* NaHgPO₄ (Cmcm), at 300 K: DFT (r2SCAN) 50% thermal conductivity accumulation frequency 59 cm^-1, 90% thermal conductivity accumulation frequency 205 cm^-1
* rubidium magnesium antimonide RbMg₄Sb₃ (P4/mmm): r²SCAN+D4 electron effective mass m* 0.37 mₑ
* vanadium molybdenum oxide V₂MoO₅ (P2₁/c): r²SCAN+U (remark: the magnetic order is undecided) largest atom-resolved magnetic moment 1.53 μB, net magnetization 0.82 T, modulus of the electron spin polarization P(E_F) 100 %, ferromagnetic stabilization energy relative to the lowest competing magnetic order 0.0 meV per magnetic atom
* Ca(ClO2)2 (Ccce): r²SCAN+rVV10 modulus of rigidity (G) 26.5 GPa, modulus of elasticity in tension 64.5 GPa, Poisson's ratio 0.22, crystal density 2.96 g/cm³, inverse volume compressibility 32.8 GPa, universal anisotropy 1.5; vs experiment: Ca(ClO2)2 (phase not stated): density = 2.71 g/cm³ (298 K)